formula  space group  functional  result
triclinic C30H38S12  P-1  r2SCAN+rVV10 shifted to the HSE06 gap  refractive index n (λ → ∞) 1.93; high-frequency dielectric constant ε∞ 3.73; real refractive index (589 nm) 2.04; birefringence in the long-wavelength limit 0.429; Δn(589 nm) 0.548; optical absorption edge at 1 μm⁻¹ (direct transitions only) 2.52 eV
trigonal Sr2CdI6  P-31m  r2SCAN+rVV10 shifted to the HSE06 gap  refractive index n (λ → ∞) 1.98; high-frequency dielectric constant ε∞ 3.90; real refractive index (589 nm) 2.05; birefringence in the long-wavelength limit 0.027; Δn(589 nm) 0.032; Abbe number Vd 19
monoclinic La2HfO5  C2/c  r2SCAN shifted to the HSE06 gap  refractive index n (λ → ∞) 2.01; high-frequency dielectric constant ε∞ 4.04; real refractive index (589 nm) 2.05; birefringence in the long-wavelength limit 0.033; Δn(589 nm) 0.037; Abbe number Vd 40
RbYSe2  R-3m  r2SCAN+rVV10 shifted to the HSE06 gap  refractive index n (λ → ∞) 2.24; high-frequency dielectric constant ε∞ 5.03; real refractive index (589 nm) 2.37; birefringence in the long-wavelength limit 0.094; Δn(589 nm) 0.129; Abbe number Vd 12
triclinic Cu3ZnW4O16  P1  r2SCAN shifted to the HSE06 gap  refractive index n (λ → ∞) 2.21; high-frequency dielectric constant ε∞ 4.87; real refractive index (589 nm) 2.27; birefringence in the long-wavelength limit 0.219; Δn(589 nm) 0.256; Abbe number Vd 24
orthorhombic Cs2SiP2  Ibam  r2SCAN+rVV10 shifted to the HSE06 gap  refractive index n (λ → ∞) 2.36; high-frequency dielectric constant ε∞ 5.57; real refractive index (589 nm) 2.57; birefringence in the long-wavelength limit 0.267; Δn(589 nm) 0.389; optical absorption edge at 1 μm⁻¹ (direct transitions only) 2.40 eV
LaCuZnFeO6  Pc  r2SCAN+U shifted to the HSE06 gap  refractive index n (λ → ∞) 3.17; high-frequency dielectric constant ε∞ 10.1; real refractive index (589 nm) 3.76; birefringence in the long-wavelength limit 0.456; Δn(589 nm) 1.171; optical absorption edge at 1 μm⁻¹ (direct transitions only) 1.20 eV
monoclinic KGeH3  P21/m  r2SCAN shifted to the HSE06 gap  refractive index n (λ → ∞) 1.93; high-frequency dielectric constant ε∞ 3.71; real refractive index (589 nm) 2.03; birefringence in the long-wavelength limit 0.035; Δn(589 nm) 0.062; Abbe number Vd 11